Calculated properties

* P42/mnm TiO2(100) on P3121 GeO2(10-11): r2SCAN+rVV10 minimum atom–atom distance between film and substrate 1.77 Å